Calculated properties

r²SCAN predicts that tetragonal RuNb₂Ta [P4/mmm] has a quadrupole coupling size (Nb) of 2.78 MHz, a highest NQR line (Nb) of 0.464 MHz, a field gradient Vzz (Ru) of -6.22 ×10²¹ V/m², a field gradient's asymmetry (Ru) of 0.00, a quadrupole coupling size (Ru) of 69.2 MHz and a highest NQR line (Ru) of 20.8 MHz.